{"formula": "MgGa2Te4", "sg": "I422", "case": "at 2 GPa", "xc": "AM05", "DOS near E_F (about ±0.2 eV) [states/eV per atom]": 0.091}
{"formula": "CoO", "sg": "F-43m", "case": "moments at tetrahedral angles", "xc": "HSE06", "theoretical band gap E_g [eV]": 2.50}
{"formula": "FePt4PdP", "sg": "P4/mmm", "xc": "N12", "net magnetization [μB per atom]": 0.00}
{"formula": "P4/mmm MnPt(001) on I41/amd BaCu2O2(001)", "xc": "r2SCAN+rVV10", "minimum distance across the interface d_min [Å]": 2.61, "interface dipole [eV]": 1.73}